DFT results

| Crystal | Symmetry | Case | Functional | Calculated band gap [eV] |
|---|---|---|---|---|
| Ba6MgZn5 | Cmmm | - | r²SCAN | 0.00 |
| C4H20Cl6Ir2O6 | P-1 | (001) biaxial strain, ε = +1.6% | r²SCANh | 3.40 |
| VCrW | I4mm | - | r²SCAN | 0.00 |
| Rh2(TeO3)3 | Pnma | - | HSE06 | 2.79 |
| Li2Ag2ZnF6 | C2/m | - | HSE06 | 3.81 |
| Sc3Hf3MnTe2 | P-62m | - | r²SCAN | 0.00 |
| MgPb3Se2Te2 | Cmm2 | - | HSE06 | 1.05 |
| HfSnO4 | Pmmm | - | HSE06 | 3.80 |
| Zr8GaCo3 | P422 | - | r²SCAN+rVV10 | 0.00 |
| KPtPaS3 | Cmcm | - | HSE06 | 1.44 |
| Lu3MgAs3Te | P-3m1 | - | r²SCAN+rVV10 | 0.00 |
| Hf3TiPt2N | Immm | - | r²SCAN | 0.00 |